According to r2SCAN+rVV10, Rb2SeS2 (Cmc21) has an a-axis lattice thermal conductivity at room temperature (r2SCAN, phonon BTE) of 0.91 W m-1 K-1, a b-axis lattice thermal conductivity at room temperature from the Boltzmann transport equation with r2SCAN of 0.82 W m-1 K-1, a lattice thermal conductivity along the c axis at room temperature (BTE, r2SCAN) of 0.80 W m-1 K-1, a cutoff MFP giving half of the total lattice thermal conductivity at room temperature by the BTE with the r2SCAN meta-GGA of 15.0 nm, a direction-averaged phonon thermal conductivity of the isotopically pure crystal at room temperature from the Boltzmann transport equation with r2SCAN of 0.85 W m-1 K-1 and a four-phonon scattering rate of heat-carrying phonons normalized to their total rate at room temperature (Boltzmann equation, r2SCAN functional) of 10.8 %.